DFT results

When ThPH (space group P63/mmc) (type: half-Heusler) is calculated with the relaxation of a second structure type (LDA), the volume difference of the half-Heusler phase relative to the original structure is -2.7 % and the change in DFT band gap on going to the half-Heusler structure is -0.44 eV.